Compound, Space group, Theory, Result
Au1 H2 Pb4 Rb3, "P-4m2, #115", r2SCAN with spin-orbit coupling, conduction-band-edge spin splitting calculated with r²SCAN 3 meV; r²SCAN VB-edge uniaxial spin fraction 50 %; VBM spin splitting (r2SCAN) 94 meV; r2SCAN Rashba coefficient αR at the CBM 0.15 eV Å; r2SCAN Rashba coefficient αR at the valence band maximum 1.43 eV Å
Li1 Mg1 Sb1, "P6_3mc, #186", r2SCAN with spin-orbit coupling, conduction-band-edge spin splitting calculated with r²SCAN 1 meV; r²SCAN VB-edge uniaxial spin fraction 50 %; VBM spin splitting (r2SCAN) 44 meV; linear spin-splitting coefficient at the valence band maximum (r2SCAN) 0.54 eV Å
CaSb3O4Br3, I4mm, r2SCAN with spin-orbit coupling, conduction-band-edge spin splitting calculated with r²SCAN 0.000 meV; VBM spin splitting (r2SCAN) 0.000 meV; linear-in-k spin-splitting parameter of the conduction band edge from r²SCAN 0.04 eV Å; linear spin-splitting coefficient at the valence band maximum (r2SCAN) 0.01 eV Å; r2SCAN VBM valley splitting 0.000 meV
Cs2 Hg1 O2, "I4/mmm, #139", r2SCAN with spin-orbit coupling, conduction-band-edge spin splitting calculated with r²SCAN 0.000 meV; VBM spin splitting (r2SCAN) 0.000 meV; linear-in-k spin-splitting parameter of the conduction band edge from r²SCAN 0.00 eV Å; linear spin-splitting coefficient at the valence band maximum (r2SCAN) 0.00 eV Å; r2SCAN VBM valley splitting 0.000 meV
CH3NH3SnI3, "R3m, #160", r2SCAN with spin-orbit coupling, conduction-band-edge spin splitting calculated with r²SCAN 3 meV; r2SCAN Rashba coefficient αR at the CBM 0.44 eV Å; r²SCAN single-axis weight of the spin polarisation at the bottom of the conduction band 50 %; overall single-axis fraction of the CBM spin texture (r2SCAN) 50 %; r2SCAN VBM valley splitting 0.000 meV
Li2YSbS4, C2, r2SCAN with spin-orbit coupling, conduction-band-edge spin splitting calculated with r²SCAN 206 meV; r²SCAN VB-edge uniaxial spin fraction 95 %; VBM spin splitting (r2SCAN) 54 meV; linear-in-k spin-splitting parameter of the conduction band edge from r²SCAN 2.61 eV Å; linear spin-splitting coefficient at the valence band maximum (r2SCAN) 1.32 eV Å
Al1 In1 P2 S8, "P222, #16", r2SCAN with spin-orbit coupling, conduction-band-edge spin splitting calculated with r²SCAN 1 meV; VBM spin splitting (r2SCAN) 0.000 meV; r2SCAN Rashba coefficient αR at the CBM 0.01 eV Å; r2SCAN Rashba coefficient αR at the valence band maximum 0.03 eV Å; r2SCAN VBM valley splitting 0.000 meV
Br4 Cs3 Tl1, "Pmm2, #25", r2SCAN with spin-orbit coupling, conduction-band-edge spin splitting calculated with r²SCAN 1 meV; VBM spin splitting (r2SCAN) 27 meV; r2SCAN Rashba coefficient αR at the CBM 0.09 eV Å; r2SCAN VBM valley splitting 27 meV